Calculated properties

crystal	symmetry	system	method	remark	result
PdS$_{4}$Se$_{2}$Ta$_{2}$	C2/m	-	r2SCAN+rVV10	-	reflectance at 450 nm 36 %; reflectance at 550 nm 35 %; reflectance at 633 nm 34 %; reflectance at 650 nm 34 %
Ca$_{2}$IrNi$_{3}$Sb$_{4}$	P$\bar{4}$m2	-	r2SCAN	-	mean Bader atomic volume of calcium 14.2 Å^3; mean Bader atomic volume of nickel 16.0 Å^3; mean Bader atomic volume of iridium 24.6 Å^3; mean Bader atomic volume of antimony 24.9 Å^3
Nb2WMo8	C2/m	(001) surface, 13.6 Å film	HSE06	doubtful: it includes the strain energy of another functional's geometry	surface formation energy 3.49 J/m^2
O$_{6}$TeY$_{2}$	P4$_{2}$/mnm	-	HSE06	-	formation energy from the elements -2.57 eV per atom
As$_{3}$Mg$_{4}$NaO$_{12}$	I$\bar{4}$2d	-	r2SCAN	-	density of states effective mass for electrons 0.43 mₑ; CB effective density of states at 300 K 7.2e+18 cm⁻³; ΔE to next CB 1.24 eV; hole effective mass 11 mₑ; DOS effective mass m*$_{DOS}$ (holes) 22 mₑ; valence band effective density of states N$_{v}$ at 300 K 2.7e+21 cm⁻³
Br$_{4}$CoRbTl	P2$_{1}$/m	-	HSE06	-	max. abs. magnetic moment per Co atom (within atomic spheres) 2.59 μ_B
Cmcm CaSO4(010) on P2/c ScTaO4(010)	-	-	r2SCAN+rVV10	-	work of separation 0.836 J/m^2; closest atomic contact across the interface 2.30 Å; interface dipole -0.145 eV
As$_{6}$GaIn$_{5}$	C222	-	PET-MAD-S 1.6 (machine-learned potential)	-	softest optical mode frequency at q = 0 (negative if unstable) 53.74 cm^-1; directionally averaged lattice thermal conductivity κ$_{L}$ at 300 K 14.60 W/m-K; average lattice thermal conductivity of the isotopically pure crystal at 300 K 14.62 W/m-K
Al$_{2}$CaSe$_{4}$	P4/nbm	-	r2SCAN+rVV10 shifted to the HSE06 gap	-	refractive index extrapolated to infinite wavelength 2.35; ε$_{∞}$ 5.52; refractive index at 589 nm 2.46; optical anisotropy Δn in the long-wavelength limit 0.102; 589 nm birefringence 0.117; reciprocal dispersive power 18
ScSn(111) slab	Cmcm	-	r2SCAN	-	surface formation energy 0.83 J/m^2
NbPV$_{2}$	Cmcm	-	PBEsol	-	formation energy from the elements -0.77 eV per atom
NaO$_{4}$RhZr	Imma	N replacing O, Wyck. 8h, x/a = 0, y/b = 0.05, z/c = 0.25	DD-RSH-CAM	-	(+/0) level relative to the valence band maximum 0.60 eV; (+/0) level's depth below the conduction band minimum 4.13 eV; (0/-) level relative to the valence band maximum 2.65 eV; (0/-) level's depth below the conduction band minimum 2.08 eV